At the PET-MAD-S 1.6 (machine-learned potential) level, Cs2KPb2Cl8 (space group P-1) shows a formation energy of -1.7 eV per atom.